With HSEsol, we obtain for tetragonal Al3PAs2 (space group I-4m2) (at 2 gigapascals) a calculated smallest valence-to-conduction band gap at the same k-point of 2.420 eV.
Calculations on rhombohedral Cd4SSe3 (space group R3m) (-2% biaxial strain parallel to (0001)) with hybrid DFT (HSE06) yield a calculated smallest valence-to-conduction band gap at the same k-point of 1.492 eV, an elastic strain energy of 6.467 meV per atom and a mean in-plane stress σ∥ (positive = tensile) of -1.865 GPa.